DFT results

Crystal & Symmetry & Method & Result \\
\hline
CuGaSeTe & Cc, #9 & HSE06 & cell volume (16 atoms) 396.8 Å³ \\
Cd7S5Se2 & R3m & PET-OMAD-S (machine-learned potential) & unit cell volume (hexagonal axes) 1078 Å³; number of formula units Z 3 \\
GaAl$_4$P$_5$ & Imm2, #44 & PBEsol & conventional cell volume 408.0 Å³; number of formula units Z 2 \\
GdV3O6 & Pnma & r2SCAN & volume of the conventional unit cell 869.6 Å³; number of atoms in the cell 80 \\
Ti6Zn2C & P-62m & MACE-MPA-0 (machine-learned potential) & cell volume 132.7 Å³; number of atoms in the cell 9 \\
NdY$_2$O$_4$Cl & P4/mmm, #123 & SevenNet-0 (machine-learned potential) & unit cell volume (Z = 1) 143.7 Å³; volume per atom 17.96 Å³ \\
ScZnSi & P6$_3$/mmc, #194 & PBE & conventional cell volume (6 atoms) 100.1 Å³ \\
MgNbSb & P4/nmm, #129 & rev-vdW-DF2 & unit-cell volume (Z = 2) 128.5 Å³; volume per atom 21.41 Å³ \\
Sr$_3$Ca$_3$PbS$_8$ & R$\bar{3}$m, #166 & SevenNet-0 (machine-learned potential) & conventional cell volume (hexagonal axes, Z = 3) 1218 Å³ \\
Hf2Si3C2Ge3 & R3m & PET-MAD-S 1.6 (machine-learned potential) & volume of the conventional unit cell (hexagonal axes) 533.7 Å³; number of formula units Z 3 \\
KHF2 & P63/mmc & Hartree-Fock & cell volume V (8 atoms) 143.5 Å³ \\
V$_8$Ni$_3$Pd & C2/m, #12 & SG4 & conventional cell volume (Z = 2) 297.4 Å³ \\